According to GGA-PBE, perovskite KZnF3 (space group Pm-3m) has a volume of the conventional unit cell of 70.05 Å³ and a number of atoms in the cell of 5.

According to GGA-PBE, NaBiSeTe (space group R3m) has a unit-cell volume (hexagonal axes, Z = 3) of 365.8 Å³.

At the r²SCAN level, Ni2Ge (space group P4/nmm) shows a unit cell volume (Z = 2) of 72.60 Å³.

According to r²SCAN, LaTbOs2P2O2 (space group P4mm) has a volume of the conventional unit cell of 132.9 Å³ and a number of formula units Z of 1.

According to SevenNet-0 (machine-learned potential), EuZn2Ge2 (space group I4/mmm) has a cell volume V of 202.7 Å³ and a number of atoms in the cell of 10.

According to GGA-PBEsol, Al3BP4 (space group P-43m) has a conventional cell volume (Z = 1) of 143.9 Å³.

At the HSEsol level, CsSnCl3 (space group R3m) shows a unit cell volume (hexagonal axes) of 520.3 Å³, a number of formula units Z of 3 and a volume per atom of 34.69 Å³.

At the HSE06+D3 level, AgHg2GaTe4 (space group I-42m) shows a volume of the conventional unit cell (Z = 2) of 500.8 Å³ and a volume per atom of 31.30 Å³.

At the PET-OMat-S (machine-learned potential) level, Ga2Al2N3P (space group Pm) shows a cell volume (8 atoms) of 106.5 Å³ and a volume per atom of 13.31 Å³.

At the r²SCAN level, Ca8In3 (space group P-1) shows a unit cell volume of 733.9 Å³, a number of formula units Z of 2 and a volume per atom of 33.36 Å³.

At the r²SCAN level, CaCu2 (space group Imma) shows a unit cell volume of 218.2 Å³ and a number of atoms in the cell of 12.

According to DFT-LDA, Sc4AuCu2Zn (space group R-3m) has a volume of the conventional unit cell (hexagonal axes, Z = 3) of 400.3 Å³.

At the r²SCAN+rVV10 level, Cd2Ga3P3Se2 (space group Pca2_1) shows a cell volume V (40 atoms) of 914.4 Å³.

At the SevenNet-0 (machine-learned potential) level, CoNiSi4 (space group R-3m) shows a unit cell volume (hexagonal axes, 18 atoms) of 235.9 Å³ and a volume per atom of 13.11 Å³.

At the r²SCAN level, BaLaSn2N3 (space group P1) shows a cell volume V (Z = 10) of 1765 Å³.

According to GGA-PBEsol, CaTiNbIr2 (space group I-4m2) has a volume of the conventional unit cell (Z = 2) of 196.4 Å³ and a volume per atom of 19.64 Å³.